## Li<sub>2</sub>Tl<sub>2</sub>GeTe<sub>4</sub> (Fmm2)
r2SCAN+rVV10 results
highest AO figure of merit for longitudinal acoustic waves: 501.25 10⁻¹⁵ s³/kg
highest value of the Brillouin figure n⁷p²/(ρv): 3422.4 10⁻⁹ m² s/kg
orientation-averaged dn/dp: 83.35 10⁻³ per GPa
stress-optical constant C<sub>max</sub>: 122.9 per TPa